formula & space group & theory & interband threshold energy E_ib [eV] & solar absorptivity of the opaque material [%] & light transmittance τ_v of a 10 nm layer [%] & spectral extent of optical hyperbolicity [eV] & average imaginary part of the interband relative permittivity (800–2500 nm) \\
\hline
lanthanum yttrium arsenide (La4YAs5) & I4/m, No. 87 & r2SCAN+rVV10 & 0.31 & 64 & 46 & 0.00 & 9.3 \\
intermetallic Li3PrBi2 & P-3m1, No. 164 & r²SCAN & 0.86 & 56 & 33 & 0.00 & 6.7 \\
praseodymium diphosphide & P2_1/c, No. 14 & r²SCAN & 1.03 & 59 & 33 & 0.00 & 2.8 \\
lithium strontium antimonide (Li4Sr3Sb4) & Immm, No. 71 & r2SCAN+rVV10 & 0.91 & 69 & 54 & 0.07 & 1.3 \\